Computed values

Task: estimate the r2SCAN+rVV10 result for Ba2RuAgN in P4/mmm.
Answer: reflectivity (450 nm) 46 %, reflectivity (550 nm) 47 %, reflectivity (633 nm) 53 % and reflectivity (650 nm) 55 %

Q: What does HSE give for Si on Al's site in amorphous HfAl2O5 (mean over sites) (remark: this method failed its lab check; a learned potential made the glass)?
A: The transition level ε(0/−1) measured from the VBM is 4.26 eV, the transition level ε(0/−1) measured down from the CBM is 1.47 eV, the transition level ε(+1/−1) measured from the VBM is 4.59 eV and the transition level ε(+1/−1) measured down from the CBM is 1.14 eV.

Task: estimate the r²SCAN result for Au<sub>5</sub>Sn on 4H-SiC (0001).
Answer: energy per unit interface area 1.22 J/m2

Task: estimate the r²SCAN result for rhombohedral Y<sub>3</sub>MgRh<sub>4</sub> in R-3m, no. 166.
Answer: ħω_ph at 50% of cumulative ρ(77 K) 12 meV

Task: estimate the r²SCAN result for monoclinic Ag<sub>2</sub>BiScS<sub>4</sub> in P2/m, no. 10 (remark: has imaginary modes).
Answer: min. phonon freq. (imag. as negative) -15 cm-1, highest phonon frequency ω<sub>max</sub> 303 cm-1 and zone-center wavenumber ν<sub>LO</sub> of the highest longitudinal mode 296 cm-1

Q: What does r2SCAN+U give for tetragonal iron vanadate in P-42<sub>1</sub>m, no. 113?
A: The current spin polarization P (maximized over direction) is 0.00 %, the maximal altermagnetic spin-splitting energy is 0.00 eV, the average AM spin splitting is 0.000 eV and the energy gain of the most stable altermagnetic configuration over the lowest non-altermagnetic one is -5.1 meV per magnetic atom.

Q: What does r²SCAN give for orthorhombic Fe<sub>5</sub>RhPt<sub>4</sub> in Pmmm, no. 47?
A: The DOS(E<sub>F</sub>) (with SOC) is 0.43 per eV per atom and the cohesive energy per atom with spin-orbit coupling (SOC) is 5.17 eV per atom.

Task: estimate the HSE result for orthorhombic Sc<sub>4</sub>Sb<sub>3</sub>S in Cmmm, no. 65.
Answer: Debye temperature (elastic) 351.4 K

Q: What does r2SCAN+rVV10 give for LaCuO<sub>2</sub> (01-12) (R-3m) on top of ZnSe (100) (F-43m)?
A: The work of interfacial separation is 0.894 J/m2, the minimum distance across the interface d<sub>min</sub> is 1.95 angstrom and the interfacial dipole is -1.49 eV.

Task: estimate the HSE result for O on N's site next to a vacancy of N in Si2N2O in Cmc21 (remark: O_N–v_N(-4) may not be converged; at or just beyond a band edge in HSE06).
Answer: transition level ε(−2/−4) measured from the VBM 6.77 eV and transition level ε(−2/−4) measured down from the CBM -0.17 eV

Task: estimate the HSE result for F on O's site in NdGa3(BO3)4 in R32 (site 9e at 0.85 0 0.5) (remark: further charges may be stable; 4f levels left out).
Answer: transition level ε(+1/−1) measured from the VBM 5.20 eV and transition level ε(+1/−1) measured down from the CBM 1.44 eV

Task: estimate the r2SCAN+U+rVV10 result for CoAl2Cl8 in C2/c.
Answer: elastic modulus c<sub>44</sub> 7.6 GPa, elastic modulus c<sub>55</sub> 13.1 GPa, elastic modulus c<sub>66</sub> 7.3 GPa, elastic modulus c<sub>15</sub> -8.7 GPa, elastic modulus c<sub>25</sub> -0.5 GPa and elastic modulus c<sub>35</sub> -6.5 GPa

Task: estimate the GGA-PBEsol result for Ba3HfSn2O9 in P-3m1.
Answer: G<sub>H</sub> 98.09 GPa, Young's modulus E in the Hill approximation 243.9 GPa, C<sub>11</sub> 287.2 GPa and C<sub>12</sub> 92.03 GPa

Task: estimate the r²SCAN result for SrCo2GaN in Cmcm.
Answer: closest Co–N contact distance 1.77 angstrom, closest Co–Ga contact distance 2.49 angstrom and closest Sr–N contact distance 2.69 angstrom

Task: estimate the r²SCAN result for a self-trapped hole in HfAs2O7 in P21/c.
Answer: E<sub>ST</sub> 0.97 eV, level energy relative to the VBM (E − E<sub>VBM</sub>) 2.54 eV and lattice distortion energy 1.57 eV

Q: What does GGA-PBEsol give for InAl4PSb4 in I-4?
A: The transverse wave speed c<sub>T</sub> in a polycrystalline solid is 2.596 km s⁻¹ and the Debye temperature (elastic) is 283.6 K.

Q: What does r2SCAN+rVV10 give for monoclinic SmYNBr<sub>3</sub> in C2/m, no. 12?
A: The in-plane electron effective mass is 1.4 mₑ, the DOS effective mass m<sub>d</sub>* of the conduction band is 1.5 mₑ, the effective density of states at the conduction band edge at room temperature is 4.5e+19 cm⁻³, the spacing of the two lowest CBs is 1.33 eV, the hole effective mass is 2.5 mₑ and the hole mass m<sub>h</sub> along the layers is 1.7 mₑ.

Q: What does HSE give for triclinic LuMoO<sub>4</sub>Br in P-1, no. 2 (uniaxial strain ε = +0.8% along [001])?
A: The lowest zone-centre optic mode frequency (negative when imaginary) is 52.03 cm-1.

Task: estimate the GGA-PBEsol result for monoclinic K<sub>2</sub>EuGeSe<sub>5</sub> in P2<sub>1</sub>/c, no. 14.
Answer: lattice parameter a 11.773 angstrom, length of lattice vector b 9.873 angstrom, lattice parameter c 8.732 angstrom and beta 89.74 °

Task: estimate the r²SCAN result for the (0001) surface of TmAg3Cl6 in R-3 (another cut) (remark: may be polar).
Answer: surface energy per unit area 0.24 J/m2

Task: estimate the r²SCAN result for monoclinic Na<sub>3</sub>ZrV<sub>2</sub>Se<sub>6</sub> in C2/m, no. 12.
Answer: 4d orbital population per Zr atom (occupied states) 2.6, 3d orbital population per V atom (occupied states) 3.7, V 3d-band center vs. VBM (occupied states) -1.35 eV, 4p orbital population per Se atom (occupied states) 4.9 and Se 4p-band center vs. VBM (occupied states) -2.91 eV

Task: estimate the r2SCAN + spin-orbit coupling result for tetragonal Ti<sub>2</sub>ReB<sub>2</sub> in P4/mbm, no. 127 (remark: The undoped crystal's own electrons and holes change the coefficient by 10 μV/K or more up to 10²¹ per cm³ at 300 K, up to 10²¹ at 600 K and up to 10²¹ at 900 K, and the second set's often at heavier doping and lower temperature too. Those values hang on the overlap, and on giving electrons and holes the same relaxation time. r2SCAN can close a real gap. HSE06 gives these bands no gap).
Answer: S<sub>a</sub> (undoped, 300 K) 6 μV/K, S<sub>a</sub> (undoped, 600 K) 11 μV/K, S<sub>a</sub> (undoped, 900 K) 16 μV/K, intrinsic S<sub>cc</sub>(300 K) 0 μV/K, intrinsic S<sub>cc</sub>(600 K) 2 μV/K and intrinsic S<sub>cc</sub>(900 K) 7 μV/K

Q: What does r2SCAN shifted to the HSE06 gap give for CsGaSiO4 in P63?
A: The real part of the refractive index at 589 nm with the electric field perpendicular to c is 1.64 and the index of refraction for c-polarized light (589 nm) is 1.62.

Q: What does r²SCAN give for tetragonal FeNi<sub>2</sub>Pt in P4/mmm, no. 123?
A: The magnetization M is 1.33 μ_B/atom.